Calculated properties

Within r2SCAN+DMFT at 600 K with no U on the anions, AlTiN2 (#123) is found to have a reflectance at 5000 nm by DMFT of 97 % and a paramagnet's gap in DMFT's optics of 0.0 eV.